Calculated properties

Formula	Space group	Theory	Result
SrIn2As2O7	R32, rhombohedral	r2SCAN meta-GGA	average electronic dielectric constant 3.12
Ge2Sb2Se5	P-3m1, trigonal	r2SCAN+rVV10 and r2SCAN	average electronic dielectric constant 28.04
Ag2CdSiS4	I-42m, tetragonal	r2SCAN meta-GGA	average electronic dielectric constant 5.90; average total dielectric constant (electronic + ionic) 9.0; mean energy ⟨ħω⟩ of the polar phonon modes 31 meV; mean phonon energy 25 meV
Ge2SeS	Pmc21, orthorhombic	r2SCAN meta-GGA	average electronic dielectric constant 11.80; average total dielectric constant (electronic + ionic) 19.2; mean energy ⟨ħω⟩ of the polar phonon modes 29 meV; mean phonon energy 20 meV